Calculations on BaNbP2O8 (C2/m) (+0.75% uniaxial strain along [100]) with r²SCAN yield a min. optical phonon freq. at Γ (imag. as negative) of 61.83 1/cm.

With rigid-ion Morse (force field), we obtain for Ba2SiGeO6 (P2_1) a min. optical phonon freq. at Γ (imag. as negative) of 21.93 1/cm.

With GGA-PBEsol, we obtain for Ga2SeTe2 (Imm2) (+3% biaxial (001) strain at constant perpendicular cell length) a min. optical phonon freq. at Γ (imag. as negative) of 44.14 1/cm.

Calculations on LaGd2In (P4/mmm) with GGA-PBEsol (remark: not the ground state) yield a min. optical phonon freq. at Γ (imag. as negative) of 70.49 1/cm.

With GGA-PBEsol, we obtain for ScPt2 (I4/mmm) a min. optical phonon freq. at Γ (imag. as negative) of 59.76 1/cm.

With PET-OMAD-S (machine-learned potential), we obtain for YAgS2 (P2/m) a min. optical phonon freq. at Γ (imag. as negative) of 56.31 1/cm.

Calculations on V4Mo (R-3m) with AM05 yield a min. optical phonon freq. at Γ (imag. as negative) of 215.4 1/cm.

Calculations on AgZnGa2 (Cmcm) with GGA-PBEsol yield a min. optical phonon freq. at Γ (imag. as negative) of 40.76 1/cm.

With SevenNet-l3i5 (machine-learned potential), we obtain for RuAuBi2O6 (R3) a min. optical phonon freq. at Γ (imag. as negative) of 43.48 1/cm.

Calculations on pyrite-type PbO2 (shear strain of +3% between the [110] and [001] directions) with PET-MAD-S 1.6+D3(BJ) (machine-learned potential) yield a min. optical phonon freq. at Γ (imag. as negative) of 24.96 1/cm.

Calculations on LiAgPb2Br6 (R3) with MACE-MPA-0 (machine-learned potential) yield a min. optical phonon freq. at Γ (imag. as negative) of 32.33 1/cm.

Calculations on MnHfCl6 (R-3) with r²SCAN yield a min. optical phonon freq. at Γ (imag. as negative) of 88.07 1/cm.